First-principles data

We ran HSE on BaCo2(PO4)2 (0001) (space group R-3, rhombohedral) (half a plane of Ba termination above O, from the bulk band edges) and found that its VBM depth below vacuum is 4.76 eV. When MnFe3Co3 (space group R3m) is calculated with MACE-MPA-0 (machine-learned potential), the lowest zone-center optical phonon frequency (negative if imaginary) is 46.63 1/cm. We ran r²SCAN+rVV10 on a film of Pm-3m nickel monoaluminide (110) on F-43m zinc sulfide (110) (remark: this method failed a lab check: work of separation) and found that its ideal work of separation is 0.892 J/m2. When Cu3TaS3Te (space group R3m, rhombohedral) (-2% strain applied along the [1-100] axis) is calculated with r²SCAN, the V/N is 21.8 A^3/atom.